Calculations on CeFe4B4 [P42/n] with r²SCAN yield a field gradient Vzz (Fe) of -3.99 ×10²¹ V/m², a field gradient's asymmetry (Fe) of 0.79, a field gradient Vzz (B) of 1.07 ×10²¹ V/m², a field gradient's asymmetry (B) of 0.31, a quadrupole coupling size (B) of 1.05 MHz and a highest NQR line (B) of 0.535 MHz.
Calculations on AlCuYb [P-62m, No. 189] with r²SCAN yield a shear modulus of 39.7 GPa, a Young's modulus of 101 GPa, a Poisson ratio of 0.27, a density of 7.81 g/cm³, a hydrostatic bulk modulus of 73.5 GPa and a universal anisotropy index of 0.56.
With r²SCAN, we obtain for Ga5In3 [P4/mmm, No. 123] an electrons per atom (filled shells, Ga 4p) of 1.7 and a band centre from the Fermi level (filled shells, Ga 4p) of -4.29 eV.
Calculations on Cs3CeNd2S6 [C2/m] with r²SCAN+rVV10 yield a mean electron effective mass of 0.56 electron masses.
Calculations on TiZr2O3 [P-62m, No. 189] with r²SCAN+U yield a largest atomic moment of 0.81 μB, a magnetisation of 0.00 T and a lead of parallel spins over the best other order of -85.8 meV per magnetic atom.
With r²SCAN+rVV10 with HSE06 band edges, we obtain for Fm-3m CaF2(110) on P3221 SiO2(10-10) a valence offset (film less substrate) of -1.92 eV and a conduction offset (film less substrate) of -0.30 eV.
Calculations on In4ZnMg2Sr [R-3m, No. 166] with r²SCAN yield a unscreened plasma energy of free electrons of 4.40 eV, a least unscreened plasma energy over polarisations of 3.31 eV, a lowest plasmon of 10.91 eV, a plasmonic quality −ε1/ε2 at 633 nm of 0.80, a sunlight absorbed by an opaque piece of 23 % and a daylight through a 10 nm film of 16 %.
Calculations on C8H7N5O2 [P-1, No. 2] with r²SCAN+rVV10 yield a distance to the next valence band of 0.19 eV.
Calculations on free holes in C16H14K2N6O5 [C2, No. 5] with HSE06 with spin–orbit coupling (remark: The holes are so heavy that they may hop rather than move in bands, which the calculation assumes) yield a highest power factor over relaxation time (300 K) of 4.8 ×10¹⁰ W/(m K² s), a highest power factor over relaxation time (600 K) of 7.5 ×10¹⁰ W/(m K² s) and a highest power factor over relaxation time (900 K) of 8.4 ×10¹⁰ W/(m K² s).
Calculations on PuNiF6 [R-3, No. 148] with r²SCAN+U yield a distance to the next valence band of its spin of 0.19 eV and a distance to the valence top of the other spin of 1.21 eV.
With GW (G₀W₀@r²SCAN), we obtain for BiCaO3 [P21/c, No. 14] a computed least direct gap of 2.42 eV, a quasiparticle weight at valence top of 0.74, a quasiparticle weight at conduction bottom of 0.77, a computed band gap with spin-orbit coupling of 1.69 eV and a computed least direct gap with spin-orbit coupling of 2.32 eV.
With r²SCAN, we obtain for GaMg [C2/m, No. 12] a density of states within about 0.2 eV of the Fermi level of 0.341 states/eV per atom and a mean Fermi velocity of 11.28 10⁵ m/s.